## PdNi3Hf4 (space group Pmm2)
DFT (r2SCAN) results
conventional cell volume: 133.3 Å³
number of atoms in the cell: 8

## AlB4N5 (space group R3m)
r2SCAN-L results
conventional cell volume (hexagonal axes, 30 atoms): 203.9 Å³

## Ru5TaSi4 (space group P4/mmm)
PET-MAD-S 1.6 (machine-learned potential) results
conventional cell volume (10 atoms): 130.0 Å³

## Ca2Mg2CuSe5 (space group Imm2)
DFT-PBEsol results
conventional cell volume: 432.5 Å³
number of atoms in the cell: 20